{"compound": "ZrWO4", "space_group": "I41/amd", "method": "r2SCAN+U", "mean linear thermal expansion (1000 K) [ppm/K]": 9.5, "mean linear thermal expansion (1300 K) [ppm/K]": 9.6}
{"compound": "ordered Ga0.25Al0.75P", "space_group": "P-43m", "method": "r2SCAN", "mean linear thermal expansion (1000 K) [ppm/K]": 5.3, "mean linear thermal expansion (1300 K) [ppm/K]": 5.3}